Computed values

LaPSe in Pnma, orthorhombic was studied in r²SCAN+rVV10, where its incompressibility equals 69 GPa.
Within r²SCAN+rVV10, C14H18Cl2N2O2 in P-1 is found to have an effective mass of electrons of 2.90 mₑ.
Within DFT (r2SCAN), U2CrSe6 in P2_1/c, monoclinic is found to have a resistivity–mean free path product along the worst axis of 136 ×10⁻¹⁶ Ω m² and a current spin polarization of 34 %.
HgCd3Se4 in P-43m was studied in DFT (r2SCAN), where its thermal expansion contribution to the band gap temperature coefficient at room temperature equals -0.01 meV/K, its implicit (lattice dilation) part of the zero-point bandgap correction equals -6 meV and its ΔE_g(300 K) from thermal expansion (incl. zero-point) equals -6 meV.
Within DFT (r2SCAN), Cd4EuBa in P6/mmm, hexagonal is found to have an occupation n_5p per Ba atom of 6.0, a centre of gravity of the occupied Ba 5p states with respect to the Fermi energy of -14.29 eV, an occupation n_5d per Eu atom of 2.6, a centre of gravity of the occupied Eu 5d states with respect to the Fermi energy of -1.88 eV, an occupation n_4f per Eu atom of 6.9 and a centre of gravity of the occupied Eu 4f states with respect to the Fermi energy of -0.44 eV.
Ag8Si in I4/mmm, tetragonal was studied in DFT (r2SCAN), where its real permittivity ε′ at 633 nm equals -17 and its imaginary permittivity ε″ at 633 nm equals 8.8.
Hole-type charge carriers in thorium orthogermanate in I4_1/amd, tetragonal was studied in HSE06 + spin-orbit coupling, where its peak τ-scaled power factor σS²/τ at room temperature equals 47 ×10¹⁰ W/(m K² s), its peak τ-scaled power factor σS²/τ at 600 K equals 77 ×10¹⁰ W/(m K² s) and its peak τ-scaled power factor σS²/τ at 900 K equals 86 ×10¹⁰ W/(m K² s).
S on N's site next to a vacancy of B in BN in F-43m was studied in DFT (r2SCAN), where its (-/2-) double acceptor level above the valence band equals 2.88 eV.